r²SCAN0 predicts that Ca8InO32Sr23 in No. 123 has a density of 4.77 g/cc. r²SCAN gives V4W4Mo3 in C2/m a theoretical fundamental gap including spin–orbit effects of 0.00 eV. r²SCAN predicts that Fe2HfSb in No. 225 has a total magnetic moment per atom of 0.00 μ_B/atom. r²SCAN predicts that Sr11In3Al4 in Fm-3m has an In-site field-gradient asymmetry parameter of 0.00, an Al-site Vzz of -1.58 ×10²¹ V/m² and an Al-site field-gradient asymmetry parameter of 0.00. r²SCAN predicts that RhRu3V4 in No. 123 has a heat of formation of -0.29 eV/atom. r²SCAN gives Ag3ZnIn8 in Pm-3m (remark: metallic, and in good metals electrons carry most of the heat) a K/μ of 3.17, a longitudinal wave speed cL of 3.15 km s⁻¹, a shear sound velocity of 1.49 km s⁻¹, an average speed of sound of 1.67 km s⁻¹, a Debye temperature (ΘD) of 173 K and a glass limit of κ_lat of 0.41 W/m·K. r²SCAN+U predicts that K2Li2O4Pu in No. 12 has a K-site Vzz of 1.42 ×10²¹ V/m², a K-site field-gradient asymmetry parameter of 0.77, a magnitude of the K quadrupole coupling constant of 2.07 MHz, a highest zero-field quadrupole resonance frequency of the K nuclei of 1.13 MHz, a Li-site Vzz of 0.093 ×10²¹ V/m² and a Li-site field-gradient asymmetry parameter of 0.05. r²SCAN+SOC gives Ba3Fe2O9Sr in No. 164 a total magnetic moment per atom of 0.00 μ_B/atom. r²SCAN predicts that EuHo2S4 in No. 62 has a largest sphere-integrated spin magnetic moment (Ho 4f moments omitted) of 6.84 μ_B and a relative energy of the lowest-lying non-altermagnetic spin structure (lowest altermagnet taken as zero) of -0.4 meV per magnetic atom. r²SCAN+U predicts that Ca2MnTaO6 in P-1 has a V/N of 11.8 A^3/atom. HSE gives Zn incorporated on the Sn sublattice paired with Ga incorporated on the Sn sublattice in cassiterite (stannic oxide) (remark: the host may rearrange around Ga_Sn–Zn_Sn(0); the host may rearrange around Zn_Sn(+2)) an Eb for p-type limit, EF = Ev (energy cost of separating the pair) of 0.53 eV. r²SCAN+rVV10 predicts that C19H14N2O4 in No. 2 has a DOS effective mass md* of the conduction band of 2.1 m0, an effective density of states for electrons at T = 300 K of 7.8e+19 cm^-3, a CB1–CB2 separation of 0.30 eV, a mh of 11 m0, a hole DOS mass mdh of 7.4 m0 and an effective density of states in the valence band at 300 K of 5.1e+20 cm^-3. r²SCAN gives BCo2Fe in No. 62 a √⟨u_a²⟩ of B at 298 K of 0.067 angstrom, an rms vibrational amplitude of B in the b direction at 298 K of 0.076 angstrom and a u_rms,∥c(B, 298 K) of 0.081 angstrom. WC predicts that Sb incorporated on the Se sublattice (next to 5 Ba and 1 Ca) in Ba3CaSe4 in No. 65 (1-in-16 replacement) has a total magnetic moment per cell of 1 μ_B and a maximum spin magnetic moment on a single atom of 0.647 μ_B. r²SCAN gives CaMg2Rh in No. 62 a plasma energy ħω_p along a of 3.5 eV, a b-axis plasma energy of 4.3 eV and a c-axis plasma frequency of 3.5 eV. HSE predicts that Y-247 (Ba4Y2Cu7O15) in No. 65 has a max abs(m) in Cu atomic spheres of 0.68 μ_B.